DFT results

At the mBJ level, Na2BaO2 (P-3m1) shows a calculated minimum direct gap minus fundamental gap with the modified Becke–Johnson potential of 0.00 eV.
According to mBJ, Li2MgSnSe4 (Pc) has a calculated minimum direct gap minus fundamental gap with the modified Becke–Johnson potential of 0.00 eV.